Calculated properties

Calculations on WIr5Ga4 in P4/mmm with r2SCAN yield an absorption of a small sphere in water (400 to 700 nm) of 15 μm²/μm³ and an absorption of a small sphere in water (700 to 1350 nm) of 5.2 μm²/μm³.
Calculations on La₃B₄ in Immm with r2SCAN yield an absorption of a small sphere in water (400 to 700 nm) of 20 μm²/μm³ and an absorption of a small sphere in water (700 to 1350 nm) of 7.6 μm²/μm³.
Calculations on Sr₂Cu₃InGe₄ in P-4m2 with r2SCAN yield an absorption of a small sphere in water (400 to 700 nm) of 16 μm²/μm³ and an absorption of a small sphere in water (700 to 1350 nm) of 7.8 μm²/μm³.
With r2SCAN, we obtain for CsPt2B2 in C2/m an absorption of a small sphere in water (400 to 700 nm) of 3.7 μm²/μm³ and an absorption of a small sphere in water (700 to 1350 nm) of 13 μm²/μm³.
Calculations on Zr₂Nb₂Pd in I4/mmm with r2SCAN yield an absorption of a small sphere in water (400 to 700 nm) of 13 μm²/μm³ and an absorption of a small sphere in water (700 to 1350 nm) of 3.8 μm²/μm³.
With r2SCAN, we obtain for NiAuZn₂ in I4/mmm an absorption of a small sphere in water (400 to 700 nm) of 16 μm²/μm³ and an absorption of a small sphere in water (700 to 1350 nm) of 5.5 μm²/μm³.
Calculations on Ba₂SrYSe₄ in P2/m with r2SCAN+rVV10 yield an absorption of a small sphere in water (400 to 700 nm) of 1.1 μm²/μm³ and an absorption of a small sphere in water (700 to 1350 nm) of 22 μm²/μm³.
Calculations on SrSnAs in P4/nmm with r2SCAN+rVV10 yield an absorption of a small sphere in water (400 to 700 nm) of 22 μm²/μm³ and an absorption of a small sphere in water (700 to 1350 nm) of 9.8 μm²/μm³.
Calculations on PdAg₂ in I4/mmm with r2SCAN yield an absorption of a small sphere in water (400 to 700 nm) of 25 μm²/μm³ and an absorption of a small sphere in water (700 to 1350 nm) of 5.9 μm²/μm³.
With r2SCAN, we obtain for BaAgSi in P2₁3 an absorption of a small sphere in water (400 to 700 nm) of 15 μm²/μm³ and an absorption of a small sphere in water (700 to 1350 nm) of 7.5 μm²/μm³.
With r2SCAN, we obtain for CaScNi₂Ga in Imm2 an absorption of a small sphere in water (400 to 700 nm) of 19 μm²/μm³ and an absorption of a small sphere in water (700 to 1350 nm) of 6.1 μm²/μm³.
Calculations on ZrNb₅C₅ in C2/m with r2SCAN yield an absorption of a small sphere in water (400 to 700 nm) of 13 μm²/μm³ and an absorption of a small sphere in water (700 to 1350 nm) of 5.2 μm²/μm³.
With r2SCAN, we obtain for Fe3B in Cmcm an absorption of a small sphere in water (400 to 700 nm) of 14 μm²/μm³ and an absorption of a small sphere in water (700 to 1350 nm) of 5.3 μm²/μm³.
With r2SCAN, we obtain for HfCo2Ga5 in I4/mmm an absorption of a small sphere in water (400 to 700 nm) of 12 μm²/μm³ and an absorption of a small sphere in water (700 to 1350 nm) of 4.9 μm²/μm³.
With r2SCAN, we obtain for La₃Al₃Si₂ in Cmcm an absorption of a small sphere in water (400 to 700 nm) of 15 μm²/μm³ and an absorption of a small sphere in water (700 to 1350 nm) of 5.8 μm²/μm³.
With r2SCAN, we obtain for YW₂Si₂ in I4/mmm an absorption of a small sphere in water (400 to 700 nm) of 11 μm²/μm³ and an absorption of a small sphere in water (700 to 1350 nm) of 6.9 μm²/μm³.
Calculations on CoNi₄Zn in P4/mmm with r2SCAN yield an absorption of a small sphere in water (400 to 700 nm) of 15 μm²/μm³ and an absorption of a small sphere in water (700 to 1350 nm) of 3.4 μm²/μm³.
With r2SCAN, we obtain for HfTiBiAs in P-6m2 an absorption of a small sphere in water (400 to 700 nm) of 11 μm²/μm³ and an absorption of a small sphere in water (700 to 1350 nm) of 5.8 μm²/μm³.
With r2SCAN, we obtain for CaRuRhB₂ in I-4m2 an absorption of a small sphere in water (400 to 700 nm) of 13 μm²/μm³ and an absorption of a small sphere in water (700 to 1350 nm) of 7.2 μm²/μm³.
With r2SCAN, we obtain for LiThAlSi₂ in I-4m2 an absorption of a small sphere in water (400 to 700 nm) of 14 μm²/μm³ and an absorption of a small sphere in water (700 to 1350 nm) of 3.6 μm²/μm³.
With r2SCAN, we obtain for YSc₅P₆ in C2/m an absorption of a small sphere in water (400 to 700 nm) of 13 μm²/μm³ and an absorption of a small sphere in water (700 to 1350 nm) of 4.0 μm²/μm³.
Calculations on TaMoC in C2/m with r2SCAN yield an absorption of a small sphere in water (400 to 700 nm) of 12 μm²/μm³ and an absorption of a small sphere in water (700 to 1350 nm) of 4.2 μm²/μm³.
Calculations on Rh₄SbAs₃ in Pm with r2SCAN yield an absorption of a small sphere in water (400 to 700 nm) of 12 μm²/μm³ and an absorption of a small sphere in water (700 to 1350 nm) of 4.9 μm²/μm³.
Calculations on BaSrZnIn in F-43m with r2SCAN yield an absorption of a small sphere in water (400 to 700 nm) of 31 μm²/μm³ and an absorption of a small sphere in water (700 to 1350 nm) of 7.4 μm²/μm³.
Calculations on La₃Mg₃Ir₂In in P-62m with r2SCAN yield an absorption of a small sphere in water (400 to 700 nm) of 15 μm²/μm³ and an absorption of a small sphere in water (700 to 1350 nm) of 4.9 μm²/μm³.
Calculations on La2Cu3Zn in Fmmm with r2SCAN yield an absorption of a small sphere in water (400 to 700 nm) of 29 μm²/μm³ and an absorption of a small sphere in water (700 to 1350 nm) of 2.8 μm²/μm³.
Calculations on YCuAl₂ in Cmcm with r2SCAN yield an absorption of a small sphere in water (400 to 700 nm) of 19 μm²/μm³ and an absorption of a small sphere in water (700 to 1350 nm) of 8.0 μm²/μm³.
Calculations on NiAuSn₂ in P-3m1 with r2SCAN yield an absorption of a small sphere in water (400 to 700 nm) of 13 μm²/μm³ and an absorption of a small sphere in water (700 to 1350 nm) of 4.1 μm²/μm³.
Calculations on TaW₃B₄ in Pmm2 with r2SCAN yield an absorption of a small sphere in water (400 to 700 nm) of 16 μm²/μm³ and an absorption of a small sphere in water (700 to 1350 nm) of 3.9 μm²/μm³.
With r2SCAN, we obtain for PtAg₂Ga₈ in C2/m an absorption of a small sphere in water (400 to 700 nm) of 9.1 μm²/μm³ and an absorption of a small sphere in water (700 to 1350 nm) of 2.8 μm²/μm³.
With r2SCAN, we obtain for stannite Cu2HgSnSe4 in I-42m an absorption of a small sphere in water (400 to 700 nm) of 11 μm²/μm³ and an absorption of a small sphere in water (700 to 1350 nm) of 5.0 μm²/μm³.
With r2SCAN, we obtain for SrAgGe in P-6m2 an absorption of a small sphere in water (400 to 700 nm) of 23 μm²/μm³ and an absorption of a small sphere in water (700 to 1350 nm) of 10 μm²/μm³.